Calculated properties

Within r2SCAN+U+rVV10, MnCu2I4 (space group P-42m, tetragonal) is found to have a volume of the conventional unit cell of 219.9 Å³ and a number of formula units Z of 1. CaSrSb (space group I4/mmm, tetragonal) was studied in MACE-MPA-0 (machine-learned potential), where its volume of the conventional unit cell (Z = 4) equals 417.4 Å³. NiCo2Y3 (space group P4/mmm, tetragonal) was studied in r2SCAN, where its volume of the conventional unit cell equals 115.9 Å³, its number of formula units Z equals 1 and its volume per atom equals 19.32 Å³. Within r2SCAN, Pt2Be2Si (space group P3m1) is found to have a volume of the conventional unit cell of 65.75 Å³, a number of formula units Z of 1 and a volume per atom of 13.15 Å³. Within r2SCAN+rVV10, PtCuRbCl6 (space group P312, trigonal) is found to have a volume of the conventional unit cell (Z = 1) of 249.1 Å³. Within SevenNet-0+D3(BJ) (machine-learned potential), anatase-type ZrO2 (space group I41/amd) is found to have a volume of the conventional unit cell (12 atoms) of 176.6 Å³. Within r2SCAN, PbCaSr (space group Pnma, orthorhombic) is found to have a volume of the conventional unit cell (12 atoms) of 429.5 Å³. Within r2SCAN, TaTiZrBaN4 (space group R3m, rhombohedral) is found to have a volume of the conventional unit cell (hexagonal axes) of 304.1 Å³ and a number of formula units Z of 3. Within r2SCAN, Al6PtLa (space group P4/mmm, tetragonal) is found to have a volume of the conventional unit cell of 156.2 Å³ and a number of formula units Z of 1. PtZn3O5 (space group P-1, triclinic) was studied in r2SCAN, where its volume of the conventional unit cell (Z = 2) equals 226.4 Å³. Within r2SCAN, AgAu2Zn (space group Cmmm) is found to have a volume of the conventional unit cell (Z = 2) of 133.0 Å³ and a volume per atom of 16.62 Å³. Ru2AlSi (space group P4/mmm) was studied in PET-OMAD-S (machine-learned potential), where its volume of the conventional unit cell equals 50.33 Å³, its number of atoms in the cell equals 4 and its volume per atom equals 12.58 Å³.